The (110) surface of K3FeO3 (space group C2/m) (ending in O over K, from the bulk band edges) was studied in r2SCAN+U, where its surface ionization energy equals 3.2 eV.

Within HSE06, the BaTe2F10(20-1) surface (space group C2/c, monoclinic) (2 F termination above F, from the bulk band edges) is found to have a surface ionization energy of 9.0 eV.

the SnGa2BeP4(102) surface (space group I-42m, tetragonal) was studied in r²SCAN, where its surface ionization energy equals 5.5 eV.

the AlGaN2(100) surface (space group Pmc21, orthorhombic) (GaN termination above AlN, from the bulk band edges) was studied in r²SCAN, where its surface ionization energy equals 6.3 eV.

the TaLi3O4(11-1) surface (space group P2/c, monoclinic) (Li2O termination above LiO, 2 O, LiTa, 2 O, Ta and LiO, from the bulk band edges) was studied in r²SCAN, where its surface ionization energy equals 6.5 eV.

the Nb2CaO4(110) surface (space group Pbcm, orthorhombic) (2 Nb termination above 4 O and Ca, from the bulk band edges) was studied in HSE06, where its surface ionization energy equals 3.9 eV.

Within r²SCAN, the PdYF7(001) surface (space group P21, monoclinic) is found to have a surface ionization energy of 9.7 eV.

The (100) surface of MnW2Se2S4 (space group Pc) (ending in Se over Mn, from the bulk band edges) was studied in HSE06, where its surface ionization energy equals 4.9 eV.